Computed values

Calculations on trigonal SrNi2Sb2 (space group P-3m1, #164) with GGA-PBEsol yield a lowest zone-center optical phonon frequency (negative if imaginary) of 45.35 1/cm.

With r2SCAN+rVV10, we obtain for rhombohedral PdCoO2(0001) on top of rhombohedral Al2O3(0001) a shortest film–substrate distance of 2.29 Å and an interface dipole Δ of 1.58 eV.

With r2SCAN+U, we obtain for triclinic Co2As2O5 (space group P-1, #2) a net magnetization of 0.33 μ_B/atom.

Calculations on tetragonal La4RuAu3 (space group P4/mmm, #123) with r²SCAN yield a heat of formation of -0.66 eV per atom.

With r²SCAN, we obtain for hexagonal Ta2CAs (space group P63/mmc, #194) an EFG tensor eigenvalue Vzz for Ta of 2.23 ×10²¹ V/m², a η of the EFG at Ta of 0.00, a size of the Ta NMR quadrupolar coupling CQ of 171 MHz, a highest ν_NQR(Ta) of 36.6 MHz, an EFG tensor eigenvalue Vzz for C of 0.13 ×10²¹ V/m² and a η of the EFG at C of 0.00.

With r²SCAN, we obtain for orthorhombic Mg2NbO2F3 (space group Pmn21, #31) a computed band gap of 1.86 eV.

With r2SCAN+rVV10, we obtain for rhombohedral KAg2RhCl6 (space group R-3, #148) an EFG tensor eigenvalue Vzz for K of -0.73 ×10²¹ V/m², a η of the EFG at K of 0.00, a size of the K NMR quadrupolar coupling CQ of 1.07 MHz, a highest ν_NQR(K) of 0.536 MHz, an EFG tensor eigenvalue Vzz for Ag of 4.82 ×10²¹ V/m² and a η of the EFG at Ag of 0.00.

With r²SCAN, we obtain for rhombohedral NiPd2Ge4 (space group R-3m, #166) a σ_abs/V for a small spherical nanoparticle in water at λ = 400–700 nm of 14 μm²/μm³ and a σ_abs/V for a small spherical nanoparticle in water at λ = 700–1350 nm of 4.6 μm²/μm³.

Calculations on trigonal SrMgZn2Al2 (space group P-3m1, #164) with r²SCAN yield a reflectance at 450 nm of 68 %, a reflectance at 550 nm of 66 %, a reflectance at 633 nm of 64 % and a reflectance at 650 nm of 64 %.

With r²SCAN, we obtain for orthorhombic Ba5Ag6 (space group Cmmm, #65) an incompressibility of 24 GPa.

With r²SCAN, we obtain for the Mössbauer hyperfine parameters of 119Sn in tetragonal Y2Pt4Al3Sn (space group P-4m2, #115) an isomer shift (IS) at the Sn site relative to CaSnO3 or SnO2 of 1.41 mm/s, a quadrupole splitting ΔEQ of Sn of 0.19 mm/s, an EFG tensor eigenvalue Vzz for Sn of -2.27 ×10²¹ V/m² and a η of the EFG at Sn of 0.00.

Calculations on Ga vacancy in In7GaP8 (space group F-43m) with r2SCAN+rVV10 with HSE06 band edges (remark: further charges may be stable) yield a 0–0 transition energy for electron capture starting from charge state -2 of 0.72 eV, a lattice reorganization energy λ (e⁻ capture, initial q = -2) of 0.13 eV, an average phonon energy for electron capture in charge state -2 of 22 meV and a PL peak position for radiative electron capture by the -2 charge state of 0.59 eV.

With r²SCAN, we obtain for monoclinic LaIrSi (space group P21/c, #14) a plasma frequency of 2.28 eV, a vF,rms of 3.51 ×10⁵ m/s, a ρ0 × λ of 35.1 ×10⁻¹⁶ Ω m², a minimum plasma energy ħω_p of 2.04 eV, a largest principal value of ωp of 2.59 eV and a resistivity × MFP along the best axis of 27.8 ×10⁻¹⁶ Ω m².

With r2SCAN shifted to the HSE06 gap, we obtain for monoclinic Ca3Nd2PuN6 (space group C2/m, #12) (remark: 4f levels left out) a computed absorption onset energy minus bandgap of 0.24 eV, a threshold energy for direct absorption of 10 per micrometer of 1.66 eV, a direct absorption coefficient at 589 nm of 6.3 per μm and an ideal solar cell efficiency for a 0.5 μm thick absorber with direct absorption only of 24.8 %.

Calculations on tetragonal BaIrZn3 (space group I4mm, #107) with r²SCAN yield a computed band gap of 0.00 eV.

With r²SCAN, we obtain for cubic ordered RuGa0.5Al0.5 (space group Fm-3m, #225) a plasma frequency of 7.23 eV, a vF,rms of 5.69 ×10⁵ m/s and a ρ0 × λ of 5.96 ×10⁻¹⁶ Ω m².

Calculations on a (110)-oriented tetragonal MgHfIr2 surface (space group P4/mmm, #123) (4.5 Å film) with HSE (remark: doubtful: it includes the strain energy of another functional's geometry) yield an E_surf of 2.05 J/m2.

With DSH, we obtain for RbK2I3 (space group P-3m1) a computed band gap of 6.62 eV.

Calculations on trigonal PtCo5Ni4 (space group P3m1, #156) with SevenNet-0 (machine-learned potential) yield a Hill shear modulus of 74.06 GPa, a polycrystalline Young's modulus (Hill) of 198.3 GPa, an elastic stiffness coefficient c11 of 324.2 GPa, an elastic stiffness coefficient c12 of 196.7 GPa, an elastic stiffness coefficient c13 of 109.8 GPa and an elastic stiffness coefficient c33 of 364.6 GPa.

Calculations on triclinic C13H9Cl2N5OS2 (space group P-1, #2) with r2SCAN+rVV10 shifted to the HSE06 gap yield a n(0) of 1.83, a high-frequency dielectric constant ε∞ of 3.35, a refractive index at 589 nm of 1.88, a long-wavelength refractive-index anisotropy of 0.275, a birefringence at 589 nm of 0.307 and a νd of 22.

With r2SCAN+rVV10, we obtain for melt-quenched amorphous Nb0.92La0.08Ox (remark: a learned potential made the glass) a vibrational specific heat (harmonic, T = 100 K) of 0.199 kJ/(kg K), a vibrational specific heat (harmonic, T = 150 K) of 0.297 kJ/(kg K), a vibrational specific heat (harmonic, T = 200 K) of 0.372 kJ/(kg K), a vibrational specific heat (harmonic, T = 250 K) of 0.428 kJ/(kg K), a vibrational specific heat (harmonic, T = 300 K) of 0.470 kJ/(kg K) and a vibrational specific heat (harmonic, T = 400 K) of 0.525 kJ/(kg K).

With r²SCAN, we obtain for VCrB3 (space group Cmcm) a plasma frequency of 2.52 eV, a vF,rms of 2.51 ×10⁵ m/s, a ρ0 × λ of 21.5 ×10⁻¹⁶ Ω m², a minimum plasma energy ħω_p of 2.20 eV, a largest principal value of ωp of 2.67 eV and a resistivity × MFP along the best axis of 19.1 ×10⁻¹⁶ Ω m².

With r2SCANh, we obtain for triclinic BaSn7P10 (space group P1, #1) a computed band gap of 1.60 eV.

With r²SCAN, we obtain for tetragonal Ti5VPt2 (space group P-4m2, #115) a minimum Ti–Ti interatomic distance of 2.48 Å, a Ti–V nearest-neighbor distance of 2.50 Å and a Ti–Pt nearest-neighbor distance of 2.78 Å.

With r2SCAN with spin–orbit coupling, we obtain for negative charge carriers (e⁻) in CuPt-ordered InAs0.5P0.5 (remark: The undoped crystal's own electrons and holes change the coefficient by 10 μV/K or more up to 10¹⁸ per cm³ at 900 K, and the second set's often at heavier doping and lower temperature too. Those values hang on the gap, and on giving electrons and holes the same relaxation time. r2SCAN usually makes a gap too narrow. HSE06 gives these bands a gap of 0.74 eV) a Seebeck coefficient α for a doping density of 1e+18/cm³ at room temperature of -126 μV K⁻¹ and a Seebeck coefficient α for a doping density of 1e+19/cm³ at room temperature of -41 μV K⁻¹.

Calculations on orthorhombic Zn2Mn3O8 (space group Pmn21, #31) with r2SCAN+U yield an a-axis hole effective mass of 3.1 m_0, a mh* (∥ c) of 5.8 m_0 and an effective hole mass parallel to b of 18 m_0.

With r²SCAN, we obtain for trigonal ScF3 (space group P-3m1, #164) a largest normal-mode wavenumber at the simulation cell's Brillouin-zone center of 577.8 1/cm.

With r²SCAN, we obtain for monoclinic Nb2S (space group C2/m, #12) a σ_abs/V for a small spherical nanoparticle in water at λ = 400–700 nm of 14 μm²/μm³ and a σ_abs/V for a small spherical nanoparticle in water at λ = 700–1350 nm of 4.4 μm²/μm³.

With HSE, we obtain for the (11-20) surface of Bi2SbTe (space group R-3m) (9.2 Å film) (remark: doubtful) a DOS within ~0.2 eV of EF of 0.341 states/eV per atom.

With r2SCAN+rVV10, we obtain for amorphous Ta79Ga21 oxide (remark: a learned potential made the glass; this method failed its lab check; its conductivities tend to be low) a κAF(300 K) of 0.665 W/m·K and a 300 K thermal diffusivity of 0.300 mm²/s.

With r²SCAN, we obtain for monoclinic Ba2CaSnSe4 (space group P2/m, #10) an average bond length from Se to its 6 closest atoms of 3.167 Å.

Calculations on monoclinic CsAgO2 (space group C2/c, #15) with r²SCAN (remark: doubtful) yield a hole conductivity effective mass (directional harmonic mean) of 2.858 m_0.